Calculated properties

According to DFT-r2SCAN, Mg$_{5}$Pt$_{3}$ in C2/m has a volume of 17.6 Å³/atom.

According to rev-vdW-DF2, Ge$_{3}$As$_{2}$Te$_{6}$ in P6$_{3}$mc has a volume of 27.8 Å³/atom.

According to DFT-r2SCAN, Ti$_{3}$ON in Imm2 has a volume of 11.2 Å³/atom.

At the PET-OMat-S (machine-learned potential) level, IrNiGe$_{2}$ in Pmc2$_{1}$ shows a volume of 14.8 Å³/atom.

According to DFT (LDA), CsNa$_{2}$YCl$_{6}$ in R3 has a volume of 26.8 Å³/atom.

According to rev-vdW-DF2, Mg$_{2}$Hg$_{2}$Te$_{3}$I$_{2}$ in I$\bar{4}$m2 has a volume of 37.1 Å³/atom.

According to DFT-HSE06, KLi$_{3}$O$_{2}$ in Pn$\bar{3}$m has a volume of 12.9 Å³/atom.

At the HSE06+D3 level, niobium oxydiiodide in C2/m shows a volume of 27.3 Å³/atom.

According to DFT-r2SCAN, Ca$_{3}$Ni$_{2}$In$_{3}$ in C2/m has a volume of 23.7 Å³/atom.

According to rigid-ion Morse (force field), Sn$_{3}$GeO$_{8}$ in Pmmm (-1% biaxial strain in the (010) plane) has a volume of 11.2 Å³/atom.

At the r²SCAN+U level, CaCoF$_{5}$ in Cm shows a volume of 13.3 Å³/atom.

According to r²SCAN+rVV10, Sn$_{2}$(OH)$_{2}$Cl$_{6}$·5H$_{2}$O in C2/c has a volume of 13.5 Å³/atom.

According to PET-OMAD-S (machine-learned potential), InGaAs$_{2}$ in R3m has a volume of 25.5 Å³/atom.

According to DFT-r2SCAN, SrScGa in P4/nmm has a volume of 28.0 Å³/atom.

At the PET-OMAD-S (machine-learned potential) level, Ga$_{2}$AsBi in I$\bar{4}$2d shows a volume of 26.8 Å³/atom.

At the DFT-r2SCAN level, Sc$_{6}$RuAs$_{2}$ in P$\bar{6}$2m shows a volume of 20.1 Å³/atom.